Mn3 Mo1 V4 (P4/mmm, no. 123) | DFT (r2SCAN) | E_hull 19 meV/atom | cohesive energy E_c 4.43 eV atom⁻¹ | D(E_F) 0.40 per eV per atom | γ_band 7.52 mJ/(mol K²) | mass per unit volume 7.12 g cm⁻³